First-principles data

orthorhombic AgTaS3 [Cmcm]; rev-vdW-DF2; net magnetic moment μ: 0.00 μB per atom